Computed values

Calculations on C40 NbSi2 [P6222, hexagonal] with DFT-HSE06 yield a cell volume of 130.0 Å³, a number of atoms in the cell of 9 and a volume per atom of 14.44 Å³.
With HSEsol, we obtain for LiMg2AlTe4 [I-4, tetragonal] a cell volume of 495.8 Å³, a number of atoms in the cell of 16 and a volume per atom of 30.99 Å³.
With r2SCAN+rVV10, we obtain for KAlTe2 [C2/c, monoclinic] a cell volume (Z = 16) of 2248 Å³.
Calculations on CdNiBr4 [R-3m, rhombohedral] with r2SCAN+rVV10 yield a cell volume (hexagonal axes, Z = 3) of 465.5 Å³.